We ran r2SCAN on Co2NbSi (space group Cm) and found that its D<sub>calc</sub> is 8.05 g cm⁻³, its energy relative to competing phases is 110 meV atom⁻¹, its cohesive energy E<sub>c</sub> is 5.55 eV per atom and its N(E<sub>F</sub>) is 0.62 per eV per atom.
When Sc<sub>2</sub>ZrN<sub>3</sub> (space group Immm) is calculated with r2SCAN, the imaginary dielectric function ε<sub>2</sub> (interband only) at 3 eV is 3.0 and the imaginary dielectric function ε<sub>2</sub> (interband only) at 5 eV is 6.1.
When Nb2PdSi2 (space group C2/m) is calculated with r2SCAN, the enthalpy of formation is -0.7 eV per atom.
When beta-B<sub>2</sub>O<sub>3</sub> is calculated with r2SCAN (remark: signs depend on the cell's orientation), the piezoelectric coefficient d<sub>15</sub> is -0.9 pC/N, the piezoelectric coefficient d<sub>24</sub> is 4.3 pC/N, the piezoelectric coefficient d<sub>31</sub> is 0.1 pC/N, the piezoelectric coefficient d<sub>32</sub> is 1.9 pC/N and the piezoelectric coefficient d<sub>33</sub> is -1.6 pC/N.
When Cu<sub>5</sub>Mn<sub>2</sub>O<sub>10</sub> (space group P-1) is calculated with r²SCAN+U, the electron effective mass along a direction 16° from the reciprocal axis c* is 3.5 m₀, the effective electron mass at 25° to the a* axis is 14 m₀ and the m<sub>e</sub>* at 3° from b is 21 m₀.
We ran r2SCAN on VSn2 (space group Fddd) and found that its total DOS at the Fermi energy calculated with SOC is 0.47 per eV per atom.
We ran r2SCAN on BaWN3 (space group C2/m) and found that its electron effective mass along b is 1.1 m₀, its electron effective mass at 13° from [10−1] is 11 m₀ and its electron effective mass at 28° from [101] is 21 m₀.
When NaMnC (space group P4/nmm) (double counting: fixed, bands: pbesol, kelvin: 600) is calculated with PBEsol+DMFT at 600 K with a fixed double counting, paramagnetic, the band gap of the paramagnetic state from DMFT is 0.0 eV, the DFT+DMFT mass enhancement factor is 3.06, the electronic specific heat coefficient γ per formula unit from dynamical mean-field theory is 29.1 mJ/(mol K²), the largest long-lived local moment along one axis in paramagnetic DMFT is 1.25 μ_B and the maximum instantaneous local moment along a single axis (DMFT) is 2.27 μ_B.